Simulation summary

With r²SCAN, we obtain for monoclinic FeTi4S8 [C2/m] a resistivity times mean free path along worst axis of 49.1 ×10⁻¹⁶ Ω m² and a spin polarisation of current of -28 %. Calculations on hexagonal BaNi3Sn2 [P63/mmc] with r²SCAN yield a resistivity times mean free path along worst axis of 34.0 ×10⁻¹⁶ Ω m². Calculations on Sc5MgPd4 [P4/mmm] with r²SCAN yield a resistivity times mean free path along worst axis of 12.1 ×10⁻¹⁶ Ω m². Calculations on tetragonal La2TaIr4Si3 [P-4m2] with r²SCAN yield a resistivity times mean free path along worst axis of 56.4 ×10⁻¹⁶ Ω m². With r²SCAN, we obtain for orthorhombic Sr2Ag5Ga5 [Pmmm] a resistivity times mean free path along worst axis of 17.3 ×10⁻¹⁶ Ω m². With r²SCAN, we obtain for monoclinic BiSc6S3 [P21/m] a resistivity times mean free path along worst axis of 83.5 ×10⁻¹⁶ Ω m². With r²SCAN, we obtain for monoclinic Y4V2Zn3C3 [C2/c] a resistivity times mean free path along worst axis of 55.1 ×10⁻¹⁶ Ω m². With r²SCAN, we obtain for ThPtAl [P-62m] a resistivity times mean free path along worst axis of 45.0 ×10⁻¹⁶ Ω m². With r²SCAN, we obtain for trigonal La3Ag2In [P-3m1] a resistivity times mean free path along worst axis of 29.7 ×10⁻¹⁶ Ω m² and a spin polarisation of current of -17 %. Calculations on tetragonal Th2ScNi2 [P4/mbm] with r²SCAN yield a resistivity times mean free path along worst axis of 19.2 ×10⁻¹⁶ Ω m². With r²SCAN+rVV10, we obtain for tetragonal SrCa2InN [P4/mmm] a resistivity times mean free path along worst axis of 32.9 ×10⁻¹⁶ Ω m². Calculations on trigonal RbAgMn2Br8 [P-3] with r²SCAN+U+rVV10 yield a resistivity times mean free path along worst axis of 308 ×10⁻¹⁶ Ω m² and a spin polarisation of current of 100 %. Calculations on hexagonal LaNi3Ga2 [P6/mmm] with r²SCAN yield a resistivity times mean free path along worst axis of 29.3 ×10⁻¹⁶ Ω m². Calculations on tetragonal Mn2NiAuN [P4/mmm] with r²SCAN yield a resistivity times mean free path along worst axis of 42.3 ×10⁻¹⁶ Ω m². With r²SCAN, we obtain for tetragonal Sr2PdPt4Sn3 [P-4m2] a resistivity times mean free path along worst axis of 25.5 ×10⁻¹⁶ Ω m². With r²SCAN, we obtain for tetragonal NbCo5Al4 [P4/mmm] a resistivity times mean free path along worst axis of 32.6 ×10⁻¹⁶ Ω m². Calculations on Ta3ZnC2 [P63/mmc] with r²SCAN yield a resistivity times mean free path along worst axis of 26.3 ×10⁻¹⁶ Ω m². With r²SCAN, we obtain for orthorhombic Sc7InS5 [Cmcm] a resistivity times mean free path along worst axis of 36.4 ×10⁻¹⁶ Ω m². With r²SCAN, we obtain for orthorhombic Fe4Pd3Pt [Pmma] a resistivity times mean free path along worst axis of 11.9 ×10⁻¹⁶ Ω m² and a spin polarisation of current of 63 %. With r²SCAN+rVV10, we obtain for monoclinic Ni2MnTe6 [C2/m] a resistivity times mean free path along worst axis of 32.5 ×10⁻¹⁶ Ω m². With r²SCAN, we obtain for orthorhombic Mn2GaV2Se8 [Imm2] a resistivity times mean free path along worst axis of 268 ×10⁻¹⁶ Ω m² and a spin polarisation of current of 98 %. Calculations on CaRhIrGe2 [I-4m2] with r²SCAN yield a resistivity times mean free path along worst axis of 22.5 ×10⁻¹⁶ Ω m². Calculations on tetragonal Ba2La2Sb2O [I4/mmm] with r²SCAN+rVV10 yield a resistivity times mean free path along worst axis of 109 ×10⁻¹⁶ Ω m² and a spin polarisation of current of 8 %. Calculations on trigonal SrTaTeO6 [P-31c] with r²SCAN yield a resistivity times mean free path along worst axis of 542 ×10⁻¹⁶ Ω m².